1. L12 Pt₃Pb in Pm-3m, no. 221: WC minimum optical phonon frequency ω_min at the Γ point (imaginary modes negative) 82.62 cm^-1
2. Y₂RuNiZn in Imm2, no. 44: GGA-PBEsol minimum optical phonon frequency ω_min at the Γ point (imaginary modes negative) 96.80 cm^-1
3. hexagonal palladium monotelluride: HSE06 minimum optical phonon frequency ω_min at the Γ point (imaginary modes negative) 77.63 cm^-1
4. Mo₂Ga in I4/mmm, no. 139: PET-MAD-S 1.6 (machine-learned potential) minimum optical phonon frequency ω_min at the Γ point (imaginary modes negative) 160.9 cm^-1
5. Ir₄N in Pm-3m, no. 221, on the lattice of Co4N: r²SCAN minimum optical phonon frequency ω_min at the Γ point (imaginary modes negative) -211.8 cm^-1
6. BaCrF₆ in R-3m, no. 166, -1% biaxial strain in the (0001) plane: GGA-PBEsol minimum optical phonon frequency ω_min at the Γ point (imaginary modes negative) -27.30 cm^-1
7. ordered Mg₀.₄Hg₀.₂Zn₀.₄Se in R3m, no. 160, +3% uniaxial strain along [11-20]: PET-OMat-S+D3(BJ) (machine-learned potential) minimum optical phonon frequency ω_min at the Γ point (imaginary modes negative) 19.52 cm^-1
8. Ba₃TiSn₂O₉ in P-3m1, no. 164: PET-MAD-S 1.6 (machine-learned potential) minimum optical phonon frequency ω_min at the Γ point (imaginary modes negative) 100.8 cm^-1, direction-averaged lattice contribution to the thermal conductivity at 300 K 7.044 W/m·K, lattice thermal conductivity perpendicular to the c axis at 300 K 6.818 W/m·K, κph ∥ c at 300 K 7.494 W/m·K, orientation-averaged phonon thermal conductivity at 300 K for isotopically pure material 7.100 W/m·K